{"formula": "BaSr2CoO5", "sg": "I4/mcm", "xc": "r2SCAN+U", "shear modulus [GPa]": 51.0, "Young's modulus [GPa]": 128, "Poisson ratio": 0.25, "density [g/cm³]": 5.42, "hydrostatic bulk modulus [GPa]": 86.7, "universal anisotropy index": 0.11}
{"formula": "tetragonal titanium gallium antimonide (Ti5GaSb2)", "sg": "I4/mcm", "xc": "DFT (r2SCAN)", "shear modulus [GPa]": 73, "Young's modulus [GPa]": 185}
{"formula": "Mn4Fe3Se8", "sg": "P-3m1", "xc": "DFT (r2SCAN)", "shear modulus [GPa]": 35, "Young's modulus [GPa]": 89}
{"formula": "orthorhombic Mg5ZrPd6 intermetallic", "sg": "Immm", "xc": "DFT (r2SCAN)", "shear modulus [GPa]": 32.4, "Young's modulus [GPa]": 88.3, "Poisson ratio": 0.36, "density [g/cm³]": 7.21, "hydrostatic bulk modulus [GPa]": 108, "universal anisotropy index": 2.6}
{"formula": "BaCo2P2", "sg": "I4/mmm", "xc": "r2SCAN+rVV10", "shear modulus [GPa]": 56, "Young's modulus [GPa]": 140}
{"formula": "cubic potassium bismuth telluride (K3BiTe3)", "sg": "P2_13", "xc": "r2SCAN+rVV10", "shear modulus [GPa]": 8, "Young's modulus [GPa]": 19}
{"formula": "tetragonal calcium manganese palladium germanide (Ca2MnPd4Ge3)", "sg": "P-4m2", "xc": "DFT (r2SCAN)", "shear modulus [GPa]": 25.7, "Young's modulus [GPa]": 70.8, "Poisson ratio": 0.38, "density [g/cm³]": 6.90, "hydrostatic bulk modulus [GPa]": 95.6, "universal anisotropy index": 0.84}
{"formula": "tetragonal Zr2RhGa8 intermetallic", "sg": "P4/mmm", "xc": "DFT (r2SCAN)", "shear modulus [GPa]": 48.4, "Young's modulus [GPa]": 127, "Poisson ratio": 0.31, "density [g/cm³]": 7.52, "hydrostatic bulk modulus [GPa]": 112, "universal anisotropy index": 0.10}
{"formula": "orthorhombic Sc4SiCSb", "sg": "Cmcm", "xc": "DFT (r2SCAN)", "shear modulus [GPa]": 56.1, "Young's modulus [GPa]": 140, "Poisson ratio": 0.25, "density [g/cm³]": 4.08, "hydrostatic bulk modulus [GPa]": 91.7, "universal anisotropy index": 0.78}
{"formula": "rhombohedral rubidium scandium sulfide (RbScS2)", "sg": "R-3m", "xc": "DFT (r2SCAN)", "shear modulus [GPa]": 33, "Young's modulus [GPa]": 81}
{"formula": "orthorhombic barium copper silicide (BaCu5Si3)", "sg": "Cmcm", "xc": "DFT (r2SCAN)", "shear modulus [GPa]": 52, "Young's modulus [GPa]": 133}
{"formula": "tetragonal zirconium niobium molybdenum nitride (ZrNbMoN2)", "sg": "P4/nmm", "xc": "DFT (r2SCAN)", "shear modulus [GPa]": 158, "Young's modulus [GPa]": 399}
{"formula": "rhombohedral Ti4Mo2Mn7 intermetallic", "sg": "R-3m", "xc": "DFT (r2SCAN)", "shear modulus [GPa]": 87, "Young's modulus [GPa]": 204}
{"formula": "monoclinic Ta5Cr intermetallic", "sg": "C2/m", "xc": "DFT (r2SCAN)", "shear modulus [GPa]": 56.4, "Young's modulus [GPa]": 155, "Poisson ratio": 0.37, "density [g/cm³]": 15.6, "hydrostatic bulk modulus [GPa]": 202, "universal anisotropy index": 0.05}
{"formula": "monoclinic KSnPS4", "sg": "P2_1/c", "experiment": "KSnPS4 (phase not stated): density = 3.011 g/cm³ (single crystal, 100 K, calculated from X-ray cell)", "xc": "DFT (r2SCAN)", "shear modulus [GPa]": 8.0, "Young's modulus [GPa]": 19.0, "Poisson ratio": 0.20, "density [g/cm³]": 2.80, "hydrostatic bulk modulus [GPa]": 9.5, "universal anisotropy index": 1.6}
{"formula": "monoclinic Sb3Se4", "sg": "C2/m", "xc": "r2SCAN+rVV10", "shear modulus [GPa]": 12.5, "Young's modulus [GPa]": 33.2, "Poisson ratio": 0.32, "density [g/cm³]": 5.85, "hydrostatic bulk modulus [GPa]": 27.4, "universal anisotropy index": 6.8}
{"formula": "Cs2NpO4", "sg": "I4/mmm", "xc": "r2SCAN+rVV10", "shear modulus [GPa]": 26, "Young's modulus [GPa]": 67}
{"formula": "hexagonal SrMgAg2 intermetallic", "sg": "P6_3/mmc", "xc": "DFT (r2SCAN)", "shear modulus [GPa]": 17.4, "Young's modulus [GPa]": 44.9, "Poisson ratio": 0.29, "density [g/cm³]": 5.21, "hydrostatic bulk modulus [GPa]": 32.6, "universal anisotropy index": 0.38}
{"formula": "orthorhombic NiPSe", "sg": "Pbca", "xc": "DFT (r2SCAN)", "shear modulus [GPa]": 57, "Young's modulus [GPa]": 146}
{"formula": "V4SiSe8", "sg": "F-43m", "xc": "DFT (r2SCAN)", "shear modulus [GPa]": 39.1, "Young's modulus [GPa]": 95.4, "Poisson ratio": 0.22, "density [g/cm³]": 5.32, "hydrostatic bulk modulus [GPa]": 56.6, "universal anisotropy index": 0.12}
{"formula": "orthorhombic magnesium hafnium platinum silicide (MgHfPt4Si2)", "sg": "Amm2", "xc": "DFT (r2SCAN)", "shear modulus [GPa]": 68.9, "Young's modulus [GPa]": 185, "Poisson ratio": 0.34, "density [g/cm³]": 13.7, "hydrostatic bulk modulus [GPa]": 190, "universal anisotropy index": 1.3}
{"formula": "orthorhombic HfAsN", "sg": "Cmcm", "xc": "DFT (r2SCAN)", "shear modulus [GPa]": 46, "Young's modulus [GPa]": 122}
{"formula": "monoclinic barium strontium calcium telluride (Ba2Sr3CaTe6)", "sg": "C2/m", "xc": "r2SCAN+rVV10", "shear modulus [GPa]": 21.6, "Young's modulus [GPa]": 54.0, "Poisson ratio": 0.25, "density [g/cm³]": 4.85, "hydrostatic bulk modulus [GPa]": 35.6, "universal anisotropy index": 1.1}
{"formula": "monoclinic chromium vanadium telluride (Cr2VTe4)", "sg": "C2/m", "xc": "DFT (r2SCAN)", "shear modulus [GPa]": 32.2, "Young's modulus [GPa]": 80.2, "Poisson ratio": 0.24, "density [g/cm³]": 6.30, "hydrostatic bulk modulus [GPa]": 51.2, "universal anisotropy index": 0.39}
{"formula": "monoclinic Mg5Ag2Ga2 intermetallic", "sg": "C2/m", "xc": "DFT (r2SCAN)", "shear modulus [GPa]": 26.1, "Young's modulus [GPa]": 67.6, "Poisson ratio": 0.30, "density [g/cm³]": 4.55, "hydrostatic bulk modulus [GPa]": 54.5, "universal anisotropy index": 1.1}
{"formula": "trigonal calcium tin sulfide (Ca2SnS3)", "sg": "P-3m1", "xc": "DFT (r2SCAN)", "shear modulus [GPa]": 37.5, "Young's modulus [GPa]": 93.2, "Poisson ratio": 0.24, "density [g/cm³]": 3.42, "hydrostatic bulk modulus [GPa]": 60.3, "universal anisotropy index": 0.60}
{"formula": "Ag3InAl2Se6", "sg": "I-4", "xc": "r2SCAN+rVV10", "shear modulus [GPa]": 14.2, "Young's modulus [GPa]": 39.3, "Poisson ratio": 0.39, "density [g/cm³]": 5.28, "hydrostatic bulk modulus [GPa]": 57.8, "universal anisotropy index": 0.64}
{"formula": "cubic barium calcium rhodium oxide (Ba2CaRhO6)", "sg": "Fm-3m", "xc": "DFT (r2SCAN)", "shear modulus [GPa]": 62.2, "Young's modulus [GPa]": 159, "Poisson ratio": 0.28, "density [g/cm³]": 5.87, "hydrostatic bulk modulus [GPa]": 119, "universal anisotropy index": 0.27}
{"formula": "fluorite-type PtIn2", "xc": "DFT (r2SCAN)", "shear modulus [GPa]": 32, "Young's modulus [GPa]": 88}
{"formula": "cubic Zr6Ru7Al16 intermetallic", "sg": "Fm-3m", "xc": "DFT (r2SCAN)", "shear modulus [GPa]": 76.9, "Young's modulus [GPa]": 198, "Poisson ratio": 0.29, "density [g/cm³]": 6.03, "hydrostatic bulk modulus [GPa]": 158, "universal anisotropy index": 0.70}
{"formula": "L12 ScGa3", "xc": "DFT (r2SCAN)", "shear modulus [GPa]": 40, "Young's modulus [GPa]": 103}
{"formula": "Ag6InF12", "sg": "R-3", "xc": "DFT (r2SCAN)", "shear modulus [GPa]": 13.9, "Young's modulus [GPa]": 39.0, "Poisson ratio": 0.40, "density [g/cm³]": 5.83, "hydrostatic bulk modulus [GPa]": 65.2, "universal anisotropy index": 0.20}